Q: What does r2SCAN+rVV10 and r2SCAN give for Y2Ag2Te3Se (Cm) (remark: signs depend on the cell's orientation)?
A: The piezoelectric strain tensor component d31 is 5.2 pC/N, the piezoelectric strain tensor component d32 is -7.1 pC/N, the piezoelectric strain tensor component d33 is 1.0 pC/N and the piezoelectric strain tensor component d35 is -1.3 pC/N.

Task: estimate the r2SCAN+U and HSE06 result for BiNi2InO6 (#146) (remark: signs depend on the cell's orientation).
Answer: piezoelectric strain tensor component d11 -0.9 pC/N, piezoelectric strain tensor component d14 -0.1 pC/N, piezoelectric strain tensor component d15 -2.6 pC/N, piezoelectric strain tensor component d22 -1.3 pC/N, piezoelectric strain tensor component d31 -0.9 pC/N and piezoelectric strain tensor component d33 5.4 pC/N

Task: estimate the r2SCAN and HSE06 result for α-Eu2GeS4 (remark: signs depend on the cell's orientation).
Answer: piezoelectric strain tensor component d14 0.2 pC/N, piezoelectric strain tensor component d16 -3.1 pC/N, piezoelectric strain tensor component d21 2.3 pC/N, piezoelectric strain tensor component d22 -13.9 pC/N, piezoelectric strain tensor component d23 3.5 pC/N and piezoelectric strain tensor component d25 1.0 pC/N

Task: estimate the r2SCAN and HSE06 result for AgTiMoO6 (#1) (remark: signs depend on the cell's orientation).
Answer: piezoelectric strain tensor component d21 0.8 pC/N, piezoelectric strain tensor component d22 2.8 pC/N, piezoelectric strain tensor component d23 -2.4 pC/N, piezoelectric strain tensor component d24 1.3 pC/N, piezoelectric strain tensor component d25 -3.6 pC/N and piezoelectric strain tensor component d26 -4.9 pC/N

Q: What does r2SCAN and HSE06 give for AlCr5Se8 (F-43m) (remark: signs depend on the cell's orientation)?
A: The piezoelectric strain tensor component d14 is -2.0 pC/N.

Task: estimate the r2SCAN and HSE06 result for GdY15O24 (#5) (remark: signs depend on the cell's orientation).
Answer: piezoelectric strain tensor component d34 0.1 pC/N and piezoelectric strain tensor component d36 0.0 pC/N

Q: What does DFT-r2SCAN give for BaSrGeO4 (#19) (remark: signs depend on the cell's orientation)?
A: The piezoelectric strain tensor component d14 is -1.9 pC/N, the piezoelectric strain tensor component d25 is -0.3 pC/N and the piezoelectric strain tensor component d36 is 4.5 pC/N.

Q: What does DFT-r2SCAN give for SrSbAsO6 (#149) (remark: signs depend on the cell's orientation)?
A: The piezoelectric strain tensor component d14 is -2.6 pC/N and the piezoelectric strain tensor component d22 is 1.9 pC/N.

Task: estimate the DFT-r2SCAN result for SrB4S7 (#31) (remark: signs depend on the cell's orientation).
Answer: piezoelectric strain tensor component d15 0.8 pC/N, piezoelectric strain tensor component d24 0.5 pC/N, piezoelectric strain tensor component d31 -0.3 pC/N, piezoelectric strain tensor component d32 -0.2 pC/N and piezoelectric strain tensor component d33 1.2 pC/N

Q: What does DFT-r2SCAN give for Sr2BiAlS5 (#36) (remark: signs depend on the cell's orientation)?
A: The piezoelectric strain tensor component d15 is 11.3 pC/N, the piezoelectric strain tensor component d24 is -1.9 pC/N, the piezoelectric strain tensor component d31 is 0.8 pC/N, the piezoelectric strain tensor component d32 is 0.6 pC/N and the piezoelectric strain tensor component d33 is 0.3 pC/N.

Task: estimate the DFT-r2SCAN result for ScGaMoO6 (#102) (remark: signs depend on the cell's orientation).
Answer: piezoelectric strain tensor component d15 16.8 pC/N, piezoelectric strain tensor component d31 2.3 pC/N and piezoelectric strain tensor component d33 -0.3 pC/N

Q: What does DFT-r2SCAN give for TeSe3O9 (#9) (remark: signs depend on the cell's orientation)?
A: The piezoelectric strain tensor component d11 is -30.6 pC/N, the piezoelectric strain tensor component d12 is -12.0 pC/N, the piezoelectric strain tensor component d13 is 13.6 pC/N, the piezoelectric strain tensor component d15 is 7.2 pC/N, the piezoelectric strain tensor component d24 is 12.0 pC/N and the piezoelectric strain tensor component d26 is -22.4 pC/N.

Q: What does r2SCAN+rVV10 and r2SCAN give for BaCaZnBi2 (#36) (remark: signs depend on the cell's orientation)?
A: The piezoelectric strain tensor component d15 is 5.4 pC/N, the piezoelectric strain tensor component d24 is 18.0 pC/N, the piezoelectric strain tensor component d31 is 5.0 pC/N, the piezoelectric strain tensor component d32 is 9.1 pC/N and the piezoelectric strain tensor component d33 is -16.6 pC/N.

Q: What does DFT-r2SCAN give for Sr6Nb2O11 (#1) (remark: signs depend on the cell's orientation)?
A: The piezoelectric strain tensor component d11 is -1.6 pC/N, the piezoelectric strain tensor component d12 is 1.4 pC/N, the piezoelectric strain tensor component d13 is 0.4 pC/N, the piezoelectric strain tensor component d14 is 0.1 pC/N, the piezoelectric strain tensor component d15 is -0.5 pC/N and the piezoelectric strain tensor component d16 is -2.5 pC/N.

Q: What does DFT-r2SCAN give for Ag2Al2Se3S (#5) (remark: signs depend on the cell's orientation)?
A: The piezoelectric strain tensor component d34 is 7.0 pC/N and the piezoelectric strain tensor component d36 is 6.8 pC/N.

Task: estimate the DFT-r2SCAN result for Hf3O3N2 (#36) (remark: signs depend on the cell's orientation).
Answer: piezoelectric strain tensor component d15 -2.6 pC/N, piezoelectric strain tensor component d24 -1.2 pC/N, piezoelectric strain tensor component d31 -0.5 pC/N, piezoelectric strain tensor component d32 0.8 pC/N and piezoelectric strain tensor component d33 -2.9 pC/N

Task: estimate the DFT-r2SCAN result for Cu2GeS3 (Cmc21) (remark: signs depend on the cell's orientation).
Answer: piezoelectric strain tensor component d15 -0.1 pC/N, piezoelectric strain tensor component d24 3.7 pC/N, piezoelectric strain tensor component d31 0.0 pC/N, piezoelectric strain tensor component d32 -0.8 pC/N and piezoelectric strain tensor component d33 -0.8 pC/N

Q: What does r2SCAN+U and HSE06 give for Zn2CoO4 (#91) (remark: signs depend on the cell's orientation)?
A: The piezoelectric strain tensor component d14 is 0.3 pC/N.

Task: estimate the DFT-r2SCAN result for hilgardite-1A (Ca2B5O9Cl·H2O) (#1) (remark: signs depend on the cell's orientation).
Answer: piezoelectric strain tensor component d11 -1.6 pC/N, piezoelectric strain tensor component d12 0.3 pC/N, piezoelectric strain tensor component d13 1.3 pC/N, piezoelectric strain tensor component d14 1.7 pC/N, piezoelectric strain tensor component d15 -1.2 pC/N and piezoelectric strain tensor component d16 -3.3 pC/N

Task: estimate the DFT-r2SCAN result for PbAl2O4 (Ama2) (remark: signs depend on the cell's orientation).
Answer: piezoelectric strain tensor component d15 -7.6 pC/N, piezoelectric strain tensor component d24 -27.2 pC/N, piezoelectric strain tensor component d31 -3.2 pC/N, piezoelectric strain tensor component d32 -2.8 pC/N and piezoelectric strain tensor component d33 3.5 pC/N

Q: What does r2SCAN+rVV10 and r2SCAN give for Ag2SiSe3 (#36) (remark: signs depend on the cell's orientation)?
A: The piezoelectric strain tensor component d15 is -11.2 pC/N, the piezoelectric strain tensor component d24 is -16.8 pC/N, the piezoelectric strain tensor component d31 is -7.5 pC/N, the piezoelectric strain tensor component d32 is 2.4 pC/N and the piezoelectric strain tensor component d33 is -0.4 pC/N.

Q: What does r2SCAN+rVV10 and r2SCAN give for ordered ZrSe1.5S1.5 (#6) (remark: signs depend on the cell's orientation)?
A: The piezoelectric strain tensor component d11 is 2.1 pC/N, the piezoelectric strain tensor component d12 is -0.1 pC/N, the piezoelectric strain tensor component d13 is -0.7 pC/N, the piezoelectric strain tensor component d15 is 2.2 pC/N, the piezoelectric strain tensor component d24 is 2.4 pC/N and the piezoelectric strain tensor component d26 is -0.2 pC/N.

Q: What does DFT-r2SCAN give for Be2Sn2AsP3 (#5) (remark: signs depend on the cell's orientation)?
A: The piezoelectric strain tensor component d34 is -0.7 pC/N and the piezoelectric strain tensor component d36 is -0.7 pC/N.

Q: What does r2SCAN+U and HSE06 give for CaLaMnCrO6 (Pc) (remark: signs depend on the cell's orientation)?
A: The piezoelectric strain tensor component d31 is -0.2 pC/N, the piezoelectric strain tensor component d32 is 0.2 pC/N, the piezoelectric strain tensor component d33 is 0.1 pC/N and the piezoelectric strain tensor component d35 is -0.5 pC/N.